Simulation summary

Crystal; Space group; Theory; Conduction-band effective mass [m_0]
SrCa(OH)2Cl2; P3m1; r²SCAN; 0.43